First-principles data

## MgSiTe5 (I-4, #82)
r2SCAN+rVV10 results
calculated Kane energy at the minimum direct band gap: 0.69 eV

## tetragonal Ba$_{3}$Hf$_{2}$O$_{7}$ (No. 139), gap: HSE06, wavelength: 589, thickness: 500
DFT-r2SCAN results
calculated Kane energy at the minimum direct band gap: 0.23 eV

## Be2TeSe (I-42d)
DFT-r2SCAN results
calculated Kane energy at the minimum direct band gap: 0.00 eV

## orthorhombic Rb$_{3}$KTe$_{4}$ (No. 55)
r2SCAN+rVV10 results
calculated Kane energy at the minimum direct band gap: 0.00 eV